Calculated properties

Compound, Symmetry, Method, Cell volume per atom [Å³ per atom]
CaGa2Se2Te2, Cccm, r2SCAN, 28.9